DFT results

* γ-orthorhombic boron, C$_{B}$, 4g site at (0.15, 0.23, 0), under growth conditions most favorable to the defect: r2SCAN with HSE06 band edges (remark: further charges may be stable) formation energy with Fermi level at valence band top (charge +1) 0.61 eV, formation energy with Fermi level at valence band top (charge 0) 2.78 eV